| formula | space group | theory | volume of the conventional unit cell [Å³] | number of atoms in the cell |
|---|---|---|---|---|
| CsHTe | P4/nmm, tetragonal | hybrid DFT (HSE06) | 217.1 | 6 |